When O10SbTa3 in Pmm2 is calculated with PBE, the volume of the conventional unit cell (14 atoms) is 178.9 Å³.
We ran PBEsol on CaLiPd in Pnma and found that its volume of the conventional unit cell is 243.1 Å³ and its number of formula units Z is 4.
We ran r²SCAN on Si4SrY3 in P21/m and found that its volume of the conventional unit cell (Z = 2) is 367.8 Å³.
When Rb3K2CuP2 in R-3m is calculated with GAM, the volume of the conventional unit cell (hexagonal axes, 24 atoms) is 784.4 Å³.
We ran r²SCAN on Au2Sr in Imma and found that its volume of the conventional unit cell is 296.6 Å³, its number of formula units Z is 4 and its volume per atom is 24.72 Å³.
We ran PBEsol on AlTi in Fd-3m and found that its volume of the conventional unit cell is 255.7 Å³ and its number of atoms in the cell is 16.
We ran OFR2 on Al3Co2Ti in P4/mmm and found that its volume of the conventional unit cell is 76.19 Å³, its number of atoms in the cell is 6 and its volume per atom is 12.70 Å³.
When NbRb3Te4 in I-43m is calculated with HSE06, the volume of the conventional unit cell is 707.1 Å³ and the number of atoms in the cell is 16.
When CuInSe4Si in I-4 is calculated with MS0, the volume of the conventional unit cell is 355.1 Å³ and the number of formula units Z is 2.
When rock-salt CsF in Fm-3m is calculated with r²SCAN, the volume of the conventional unit cell (8 atoms) is 219.2 Å³.
We ran r²SCAN on CoCu10Ni in I4/mmm and found that its volume of the conventional unit cell is 272.5 Å³ and its number of atoms in the cell is 24.
We ran PET-OMat-S (machine-learned potential) on Cd4PbS3Se2 in C2/m and found that its volume of the conventional unit cell (Z = 2) is 465.0 Å³.